Simulation summary

r2SCAN meta-GGA gives VGe2 (P6222) a maximum phonon frequency of 298 cm^-1, an average phonon frequency ⟨ω⟩ of 194 cm^-1, a Θ_D from the first moment of the phonon DOS of 372 K, a max. phononic bandgap width of 0 cm^-1, a zero-point vibrational energy of 36.0 meV/atom and a specific heat at constant volume at 298 K of 0.353 J/g·K. r2SCAN+rVV10 predicts that CdI2-type magnesium iodide (P-3m1) has a maximum phonon frequency of 291 cm^-1, a frequency of the uppermost LO branch as q → 0 of 291 cm^-1, an average phonon frequency ⟨ω⟩ of 118 cm^-1, a Θ_D from the first moment of the phonon DOS of 226 K, a max. phononic bandgap width of 57 cm^-1 and a zero-point vibrational energy of 22.0 meV/atom. r2SCAN+rVV10 predicts that CsLaCdTe3 (Cmcm) has a maximum phonon frequency of 167 cm^-1, a frequency of the uppermost LO branch as q → 0 of 167 cm^-1, an average phonon frequency ⟨ω⟩ of 87 cm^-1, a Θ_D from the first moment of the phonon DOS of 167 K, a max. phononic bandgap width of 0 cm^-1 and a zero-point vibrational energy of 16.2 meV/atom. r2SCAN meta-GGA gives ScPdGa (Pnma) a maximum phonon frequency of 267 cm^-1, an average phonon frequency ⟨ω⟩ of 152 cm^-1, a Θ_D from the first moment of the phonon DOS of 292 K, a max. phononic bandgap width of 0 cm^-1, a zero-point vibrational energy of 28.3 meV/atom and a specific heat at constant volume at 298 K of 0.322 J/g·K. r2SCAN meta-GGA predicts that Cu2SiSe3 (Cc) has a maximum phonon frequency of 449 cm^-1, a frequency of the uppermost LO branch as q → 0 of 445 cm^-1, an average phonon frequency ⟨ω⟩ of 176 cm^-1, a Θ_D from the first moment of the phonon DOS of 338 K, a max. phononic bandgap width of 70 cm^-1 and a zero-point vibrational energy of 32.8 meV/atom. r2SCAN+rVV10 predicts that PdTi2S6 (P-1) has a maximum phonon frequency of 477 cm^-1, an average phonon frequency ⟨ω⟩ of 247 cm^-1, a Θ_D from the first moment of the phonon DOS of 473 K, a max. phononic bandgap width of 64 cm^-1, a zero-point vibrational energy of 45.9 meV/atom and a specific heat at constant volume at 298 K of 0.498 J/g·K. r2SCAN meta-GGA predicts that Mg2ZnWN4 (I-42m) has a maximum phonon frequency of 918 cm^-1, an average phonon frequency ⟨ω⟩ of 406 cm^-1, a Θ_D from the first moment of the phonon DOS of 779 K, a max. phononic bandgap width of 107 cm^-1, a zero-point vibrational energy of 75.5 meV/atom and a specific heat at constant volume at 298 K of 0.405 J/g·K. r2SCAN meta-GGA predicts that NdGa2Al2 (I4/mmm) has a maximum phonon frequency of 303 cm^-1, an average phonon frequency ⟨ω⟩ of 172 cm^-1, a Θ_D from the first moment of the phonon DOS of 331 K, a max. phononic bandgap width of 0 cm^-1, a zero-point vibrational energy of 32.0 meV/atom and a specific heat at constant volume at 298 K of 0.345 J/g·K. r2SCAN+U predicts that Cs2NaFeF6 (Fm-3m) has a maximum phonon frequency of 488 cm^-1, an average phonon frequency ⟨ω⟩ of 210 cm^-1, a Θ_D from the first moment of the phonon DOS of 403 K, a max. phononic bandgap width of 43 cm^-1, a zero-point vibrational energy of 39.1 meV/atom and a specific heat at constant volume at 298 K of 0.489 J/g·K. r2SCAN+rVV10 predicts that Mg3Ga2Se6 (R3) has a maximum phonon frequency of 360 cm^-1, a frequency of the uppermost LO branch as q → 0 of 356 cm^-1, an average phonon frequency ⟨ω⟩ of 178 cm^-1, a Θ_D from the first moment of the phonon DOS of 342 K, a max. phononic bandgap width of 28 cm^-1 and a zero-point vibrational energy of 33.1 meV/atom. r2SCAN meta-GGA predicts that rubidium tetrafluoroberyllate (Rb2BeF4) (Pnma) has a maximum phonon frequency of 884 cm^-1, a frequency of the uppermost LO branch as q → 0 of 884 cm^-1, an average phonon frequency ⟨ω⟩ of 280 cm^-1, a Θ_D from the first moment of the phonon DOS of 537 K, a max. phononic bandgap width of 243 cm^-1 and a zero-point vibrational energy of 52.0 meV/atom. r2SCAN+rVV10 gives BaMg2P2 (P-3m1) a maximum phonon frequency of 372 cm^-1, a frequency of the uppermost LO branch as q → 0 of 372 cm^-1, an average phonon frequency ⟨ω⟩ of 209 cm^-1, a Θ_D from the first moment of the phonon DOS of 401 K, a max. phononic bandgap width of 0 cm^-1 and a zero-point vibrational energy of 38.8 meV/atom.